formula, space group, theory, refractive index, birefringence
Ge1 O8 Zr3, "I-42m, no. 121", "r2SCAN, of the electrons alone, at long wavelengths", 2.187, 0.086